DFT results

Ga7P2As3Sb2 (R3m, No. 160), on the lattice of In7P2As3Sb2; DFT-r2SCAN; lowest Γ-point phonon frequency excluding acoustic modes (imaginary reported as negative) 31.27 cm^-1
Ca3BiI3 (Pm-3m); r2SCAN+rVV10; ρ 4.57 g/cm3; energy relative to competing phases 10 meV/atom; E_coh per atom 3.52 eV per atom
Cu2HgSnSe2S2 (Fmm2); r2SCAN + spin-orbit coupling (remark: The undoped crystal's own electrons and holes change the coefficient by 10 μV/K or more up to 10¹⁹ per cm³ at 300 K, up to 10²⁰ at 600 K and up to 10²⁰ at 900 K, and the second set's often at heavier doping and lower temperature too. Those values, of which some even have their sign reversed, hang on the gap, and on giving electrons and holes the same relaxation time. r2SCAN usually makes a gap too narrow. HSE06 gives these bands a gap of 0.54 eV); intrinsic c-axis conductivity per unit relaxation time (σ_c/τ) at T = 300 K 0.47 ×10¹⁸ per Ω m s; intrinsic c-axis conductivity per unit relaxation time (σ_c/τ) at T = 600 K 1.9 ×10¹⁸ per Ω m s; intrinsic c-axis conductivity per unit relaxation time (σ_c/τ) at T = 900 K 3.9 ×10¹⁸ per Ω m s
CuPdRhFe (F-43m, No. 216); r2SCAN + spin-orbit coupling; orbital magnetic moment of iron with spins along the a axis 0.050 μB; orbital magnetic moment of rhodium with spins along the a axis 0.034 μB; orbital magnetic moment of palladium with spins along the a axis 0.021 μB